Computed values

Task: estimate the HSE06 result for holes in DyAsO4 [I41/amd].
Answer: thermopower at 300 K for a doping level of 1e+18 cm⁻³ 754 μV/K, thermopower at 300 K for a doping level of 1e+19 cm⁻³ 556 μV/K, thermopower at 300 K for a doping level of 1e+20 cm⁻³ 361 μV/K and thermopower at 300 K for a doping level of 1e+21 cm⁻³ 181 μV/K

Task: estimate the r2SCAN result for Rh2B [No. 62].
Answer: zz component of the B electric-field-gradient tensor in its principal axis system 0.66 ×10²¹ V/m², quadrupole asymmetry parameter for boron 0.75, absolute value of the nuclear quadrupole coupling constant of boron 0.649 MHz and position of the highest-frequency peak in the boron NQR spectrum 0.353 MHz

Task: estimate the GW (G0W0 from r2SCAN) result for Cd4ZnS5 [R3m].
Answer: calculated min. direct gap 2.43 eV, renormalisation factor Z at the valence-band maximum 0.77, QP weight at the CBM 0.80, calculated band gap including spin-orbit coupling 2.42 eV and calculated minimum direct band gap with spin-orbit coupling 2.42 eV

Task: estimate the r2SCAN result for YAg4Zn2 [No. 139].
Answer: volume 18.1 Å3/atom

Task: estimate the r2SCAN result for Nb2V2W3 [No. 12].
Answer: D(E_F) 0.91 per eV per atom

Task: estimate the PBEsol+DMFT result for MgLaNi2P2 [No. 164].
Answer: largest long-lived d-shell local moment in the paramagnetic state 0.056 μ_B, largest equal-time local magnetic moment of any d shell 0.946 μ_B and effective mass enhancement 1.200

Task: estimate the r2SCAN result for KHf4CN4 [No. 166].
Answer: unscreened free-carrier plasma energy ħω_p 3.38 eV, minimum unscreened plasma energy over polarizations 0.23 eV, lowest-energy plasmon 1.22 eV, interband transition threshold 1.29 eV, transparency window width above the plasmon energy 0.06 eV and α_s (opaque sample) 64 %

Task: estimate the r2SCAN result for Sr5Al5Sb [No. 187].
Answer: Sr 4d partial density of states at the Fermi level per eV per Sr atom 0.081, Al 3p partial density of states at the Fermi level per eV per Al atom 0.084, Sb 5s partial density of states at the Fermi level per eV per Sb atom 0.009 and Sb 5p partial density of states at the Fermi level per eV per Sb atom 0.021

Task: estimate the SevenNet-0 (machine-learned potential) result for La2YScO6 [No. 146].
Answer: volume 15.5 Å3/atom

Q: What does r2SCAN give for Mg4RhPd2Au [No. 166]?
A: The formation enthalpy is -0.64 eV/atom.

Task: estimate the r2SCAN+rVV10 result for RbBaBi6 [No. 225].
Answer: shear modulus of elasticity 17 GPa and tensile modulus 44 GPa

Task: estimate the r2SCAN+rVV10 result for HgAl2Cl8 [No. 15].
Answer: calculated band gap E_g 3.05 eV

Task: estimate the PBEsol result for CaTl2Cl4 [No. 12] (remark: doubtful: the cells may differ in a second way, such as a distortion that only some of them made, so their differences needn't come from the stated change).
Answer: static dielectric constant κ 13.5

Task: estimate the HSEsol+SOC result for Li3ReO4 [I-42m] (at 5 GPa).
Answer: volume 9.8 Å3/atom

Q: What does r2SCAN give for EuIrGe3 [No. 107]?
A: The volume is 19.7 Å3/atom.

Q: What does r2SCAN+rVV10 with HSE06 band edges give for Sb(i) in indium(III) antimonide-I (under the most favorable growth conditions for the defect)?
A: The formation energy (E_F = E_g/2) is 2.65 eV.